Simulation summary

Crystal & Symmetry & Theory & ε$_1$ at 633 nm & Imaginary dielectric function ε$_2$(633 nm) \\
\hline
LaRuC$_2$ & Amm2 & r2SCAN & 5.2 & 16 \\
SrAgIn6 & P4/mmm & r2SCAN & -6.7 & 24 \\
BaSc$_2$P$_2$ & I4/mmm & r²SCAN+rVV10 & 7.0 & 4.7 \\
Mg$_2$Ag$_8$In & Imm2 & r2SCAN & -20 & 6.3 \\
Zr$_2$TiAgO & P4/mmm & r2SCAN & -1.1 & 22 \\
SrAg$_2$In$_2$ & I4/mmm & r2SCAN & -8.8 & 16 \\
MgIrPdSn & F$\bar{4}$3m & r2SCAN & -3.2 & 8.9 \\
Sc$_4$Pd$_3$Pt & R$\bar{3}$m & r2SCAN & -5.5 & 5.7 \\
Zr$_6$PtBi & Pm$\bar{3}$ & r2SCAN & -18 & 26 \\
Sr2Pd3ZnSb4 & P-4m2 & r2SCAN & 0.13 & 7.5 \\
In$_2$Se (diindium selenide) & I4$_1$/amd & r²SCAN+rVV10 & 7.4 & 24 \\
Sc$_2$Ru$_5$B$_2$As & P4/mbm & r2SCAN & 9.3 & 19 \\
MgVFe$_4$ & F$\bar{4}$3m & r2SCAN & -3.3 & 25 \\
Mg$_3$NiRh$_2$Sn$_3$ & P$\bar{6}$2m & r2SCAN & -7.3 & 13 \\
RhPt$_6$Cu & P4/mmm & r2SCAN & -22 & 26 \\
MgTi$_3$Ni$_4$ & R$\bar{3}$m & r2SCAN & 6.9 & 13 \\